1. tetragonal AgAuSc [I4mm, No. 107]: HSE06 volume of the conventional unit cell (6 atoms) 111.1 Å³
2. cubic GaPd<sub>3</sub> [Pm-3m, No. 221]: mBEEF cell volume 57.46 Å³, number of formula units Z 1
3. tetragonal Au<sub>5</sub>HCl<sub>4</sub> [I4/mmm, No. 139]: PET-OMat-S+D3(BJ) (machine-learned potential) volume of the conventional unit cell (Z = 2) 478.4 Å³
4. cubic InIr [Pm-3m, No. 221]: r2SCAN unit cell volume 33.54 Å³, number of atoms in the cell 2